Calculated properties

Formula & Space group & Theory & Result \\
\hline
ordered Sr₂Mg₀.₅Zn₀.₅ & #123 & r2SCAN meta-GGA & hull distance 25 meV per atom; cohesive energy (E_coh) 1.80 eV per atom; DOS at E_F 0.92 per eV per atom; unrenormalised electronic heat capacity coefficient 6.51 mJ/(mol K²); mass per unit volume 3.02 g cm⁻³ \\
Ti₃YN₅ & #63 & PET-MAD, harmonic, at constant volume, on a structure that the potential relaxed and DFT didn't & harmonic heat capacity at 298 K by a learned potential 165.6 J/(mol K) \\